DFT results

r²SCAN+rVV10 predicts that In2AlSb3 (P42/mnm) has a cell volume of 827.5 Å³ and a number of formula units Z of 4.
HSEsol+SOC predicts that Ga₅InAg (P4/mmm, #123) has a cell volume V of 136.3 Å³, a number of formula units Z of 1 and a volume per atom of 19.47 Å³.
HSE06 predicts that BaCaZnBi2 (Cmc21) has a unit cell volume of 669.7 Å³, a number of formula units Z of 4 and a volume per atom of 33.48 Å³.
r2SCAN gives Ba4TiRu3O12 (R-3m) a unit cell volume (hexagonal axes) of 810.6 Å³ and a number of atoms in the cell of 60.
r2SCAN gives Zn₂CdMg₃Se₆ (P1, #1) a unit-cell volume (Z = 1) of 305.4 Å³.
r2SCAN predicts that TlDy (Pm3̄m, #221) has a unit cell volume (Z = 1) of 53.34 Å³ and a volume per atom of 26.67 Å³.
PBEsol predicts that indium oxide (P3̄m1, #164) has a conventional cell volume of 61.79 Å³ and a number of atoms in the cell of 5.
HSE06+D3(BJ) gives V₂S₃Se (Pm, #6) a conventional cell volume (6 atoms) of 100.7 Å³.
PBEsol predicts that ZnMn₂Sc₃ (P4/mmm, #123) has a unit cell volume of 99.51 Å³ and a number of formula units Z of 1.
r2SCAN predicts that orthorhombic calcium silicon nitride has a conventional cell volume of 771.8 Å³, a number of atoms in the cell of 64 and a volume per atom of 12.06 Å³.
HSE12s gives Al₄GaLa₂Si (Amm2, #38) a unit-cell volume of 344.0 Å³, a number of atoms in the cell of 16 and a volume per atom of 21.50 Å³.
r2SCAN gives SnLa₂MgO₆ (R3̄, #148) a unit cell volume (hexagonal axes) of 386.5 Å³ and a number of formula units Z of 3.